Computed values

Y2FeIr4Ge3 (P-4m2), neutral Fe vacancy, Fe-rich by r2SCAN → formation enthalpy 0.96 eV